DFT-r2SCAN predicts that the lanthanum zinc nitride La6Zn2N [P2_1/c] has a La 5d electron count per atom (filled states) of 2.2, an occupied La 5d band centre relative to EF of -1.31 eV, a La 4f electron count per atom (filled states) of 0.1, an occupied La 4f band centre relative to EF of -1.33 eV, a Zn 3d electron count per atom (filled states) of 9.9 and an occupied Zn 3d band centre relative to EF of -7.18 eV.

r²SCAN, against HSE06's band edges predicts that a tellurium-on-sulfur substitution in magnesium beryllium sulfide MgBe2S3 [Cc] has a depth of the donor charge transition level from the CBM of 3.38 eV and a depth ΔE of the deepest defect level from the closer of Ec and Ev of 0.73 eV.

DFT-r2SCAN predicts that Hf2TiNi2Rh2As4 [Pm] has a cell volume per atom of 16 Å3/atom.

SevenNet-l3i5 (machine-learned potential) predicts that BaSi4O9 [P-6c2] has a bulk modulus K of 137 GPa.

vdW-DF-cx gives Mo3S2Se6Sn [P3m1] (remark: doubtful: it includes the strain energy of another functional's geometry) a formation enthalpy of -0.5 eV per atom.

DFT-r2SCAN predicts that CHf2N [R-3m] has a spectral reflectance R(λ) at 450 nm of 17 %, a spectral reflectance R(λ) at 550 nm of 29 %, a spectral reflectance R(λ) at 633 nm of 54 % and a spectral reflectance R(λ) at 650 nm of 58 %.

DFT-r2SCAN gives Sc2Rh3In intermetallic [P-3m1] a relative increase in electrical resistivity with temperature at room temperature of 0.37 % per K, a 77 K resistivity of 2.6 μΩ-cm, a 8 nm wire resistivity at room temperature along the best of three axes of 77 μΩ-cm, a current-weighted electron mean free path at room temperature of 29 nm, a Drude relaxation time at room temperature of 59 fs and an electronic thermal conductivity κe at room temperature estimated using the Wiedemann-Franz law of 42 W/m·K.

DFT-r2SCAN predicts that a neutral oxygen vacancy defect in silver osmium oxide AgOsO3 [R-3c] (O-rich growth conditions) has a ΔEf of 3.1 eV.

DFT-r2SCAN predicts that FeRh2B [Pnma] has a net spin moment of 1.1 μB per atom.

DFT-r2SCAN predicts that 2H β-CCuNS ([11-20] axis strained uniaxially by -3%) has a conduction-band effective mass of 0.75 m_e.

r²SCAN+rVV10 predicts that the sodium plutonium tin selenide Na2PuSn3Se6 [C2/m] has a Pu spin moment magnitude (with SOC) of 4.20 μ_B.

CHGNet 0.3.0 (machine-learned potential) predicts that the cadmium mercury telluride CdHg5Te6 [P3m1] ([0001] axis strained uniaxially by +1.6%) (remark: without LO-TO splitting) has a maximum zone-center phonon frequency (no LO-TO splitting) of 116 1/cm.

r²SCAN+rVV10 gives bilayer TiOBr (remark: this method failed a lab check: normal stiffness) a kn of 42.3 GPa/nm.

r²SCAN+rVV10 gives hydrogen selenide [Pbcm] a ΔE_hull of 0.0 meV atom⁻¹, a cohesive energy of 2.47 eV per atom and a D_calc of 2.77 g/cc. Experiment gives H2Se (phase not stated) a density of 2.456 g/cm³ (103 K).

DFT-r2SCAN gives a Ni2Si/Si(110) Schottky junction, with segregated Pd a specific interfacial energy of 0.70 J/m2.

DFT-r2SCAN gives MnRePt6Ni intermetallic [Fmm2] (remark: doubtful) an electronic density of states near the Fermi level (within about 0.2 eV) of 0.670 states/eV per atom, a degree of spin polarisation around EF of -25.93 % and a maximum spin magnetic moment on a single atom of 3.785 μ_B.

DFT-r2SCAN gives BaZnPuO5 [C2/c] a hole effective mass along [010] of 12 m_e, a hole mass along an axis tilted 7° from [10−1] of 17 m_e and a [101] hole mass of 34 m_e.

PET-MAD-S 1.6 (machine-learned potential) gives barium hexafluorostannate [Fm-3m] ((001) in-plane biaxial strain of +1.6%) a lowest optical phonon frequency at Γ (imaginary shown as negative) of 34.55 1/cm.

DFT-r2SCAN predicts that CeZnSbO [P4/nmm] (at 300 K) has a median mean free path Λ of thermal energy carriers of 11 nm, a median group velocity of heat-carrying phonons of 2.0 km/s and a median τ of heat-carrying phonons of 6.2 ps.

r²SCAN+rVV10 gives the samarium mercury tungsten oxide SmHgW2O8 [P2_1/c] a formation enthalpy of -2.5 eV per atom.

r²SCAN+U+rVV10 predicts that TlMo2O2Cl7 [P-1] has a Néel temperature of 8.7 K, a magnetic transition temperature (MFA) of 15 K, a Curie–Weiss temperature of -3.0 K, a magnon band width of 11 meV, a fastest spin-wave speed of 3.8 km/s and a velocity of the slowest spin waves of 1.3 km/s.

r²SCAN+rVV10 predicts that Pmc2_1 AlGaN2(010) [wurtzite (10-10)] grown on P6_3/mmc MoTe2(0001) has a work of separation (WoS) of 0.480 J/m2, a shortest nearest-neighbor distance across the interface of 3.35 angstrom and a potential step due to the interface dipole of 0.186 eV.

DFT-r2SCAN predicts that Ga3In2P4Sb [Cm] has a cell volume per atom of 24 Å3/atom.

r²SCAN+rVV10 shifted to the HSE06 gap gives C5H6N2 [P2_12_12_1] an absorption threshold for vertical transitions at α = 1 μm⁻¹ of 4.62 eV, a calculated onset–gap separation (E_onset − E_gap) of 0.01 eV, an absorption threshold for vertical transitions at α = 10 μm⁻¹ of 4.71 eV, a 589 nm absorption coefficient due to k-conserving transitions of 0.00 per μm and a maximum theoretical PV efficiency for a 0.5-micrometer-thick absorber (direct absorption only) of 0.0 %.